formula & symmetry & method & remark & result \\
\hline
BaSrZr2O6 (barium strontium zirconium oxide) & Pmm2, No. 25 & rigid-ion Morse (force field) & doubtful & volume of the unit cell 145.8 Å³; number of atoms in the cell 10 \\
K2AgAuS2 (potassium silver gold sulfide) & C2/m, No. 12 & PET-OMat-S+D3(BJ) (machine-learned potential) & - & volume of the unit cell 310.3 Å³; number of atoms in the cell 12; volume per atom 25.86 Å³ \\
manganese(II) titanate-II & - & GGA-PBEsol & - & volume of the unit cell (hexagonal axes, Z = 6) 313.9 Å³ \\
La2MgSb4 & Pccm & r²SCAN & - & volume of the unit cell 434.0 Å³; number of formula units Z 2; volume per atom 31.00 Å³ \\
ZrHf4C4N & R3m, No. 160 & MACE-MPA-0 (machine-learned potential) & - & volume of the unit cell (hexagonal axes) 374.3 Å³; number of formula units Z 3 \\
V3S2Se4 & P-3m1, No. 164 & rVV10 & - & volume of the unit cell 178.8 Å³; number of formula units Z 1 \\
iron tetrachloride & P2/m, No. 10 & r2SCAN+rVV10 & - & volume of the unit cell (5 atoms) 112.7 Å³ \\
Pd2AuHg & I4/mmm & r²SCAN & - & volume of the unit cell (8 atoms) 134.6 Å³ \\
orthorhombic gadolinium scandate & - & GGA-PBEsol & - & volume of the unit cell 246.9 Å³; number of formula units Z 4 \\
Ba6Sc2Ga4O15 & Cc & r²SCAN & - & volume of the unit cell 1644 Å³; number of atoms in the cell 108 \\
Pd4CuSb & Cmmm & r²SCAN & - & volume of the unit cell (Z = 2) 184.1 Å³ \\
Ca-Co compound CaCo2 & P63/mmc, No. 194 & r²SCAN & - & volume of the unit cell 189.2 Å³; number of atoms in the cell 12 \\
Ta-W-Al compound TaW2Al & Fm-3m, No. 225 & GGA-PBEsol & - & volume of the unit cell 253.7 Å³; number of formula units Z 4 \\
potassium tetrafluoropalladate(II) & C2/m, No. 12 & GGA-PBEsol & - & volume of the unit cell (14 atoms) 241.4 Å³ \\
Mg6SO3Se2 & P1, No. 1 & GGA-PBEsol & - & volume of the unit cell (12 atoms) 206.1 Å³; volume per atom 17.18 Å³ \\
ZrCuGe (zirconium copper germanide) & P4/nmm, No. 129 & GGA-PBEsol & - & volume of the unit cell (6 atoms) 95.46 Å³ \\
MgSc2C2 & P-3m1 & GGA-PBEsol & - & volume of the unit cell 65.30 Å³; number of formula units Z 1 \\
Pb5Ta4O15 (lead tantalum oxide) & P-3m1, No. 164 & r2SCANh & - & volume of the unit cell 322.8 Å³; number of formula units Z 1 \\
Ta-Ga compound TaGa3 & I4/mmm, No. 139 & GGA-PBE & - & volume of the unit cell (Z = 2) 128.5 Å³; volume per atom 16.06 Å³ \\
Ni2Y2O3S3 & P-4m2, No. 115 & CHGNet 0.3.0 (machine-learned potential) & - & volume of the unit cell 160.7 Å³; number of atoms in the cell 10 \\
Ni-Fe-Co compound Ni3Fe2Co & Cm, No. 8 & MEAM (force field) & - & volume of the unit cell 136.3 Å³; number of formula units Z 2 \\
zinc metasilicate ilmenite & - & GGA-PBE & - & volume of the unit cell (hexagonal axes) 281.9 Å³; number of atoms in the cell 30; volume per atom 9.397 Å³ \\
α-tin monoselenide & Pnma, No. 62 & r²SCAN & - & volume of the unit cell (Z = 4) 225.9 Å³ \\
Ti-Co-Ir compound Ti4CoIr3 & I4/mmm, No. 139 & r²SCAN & - & volume of the unit cell (Z = 2) 234.1 Å³ \\